With optB88-vdW, we obtain for BeAu4O6 (R-3m) a unit cell volume (hexagonal axes) of 493.9 Å³ and a number of formula units Z of 3.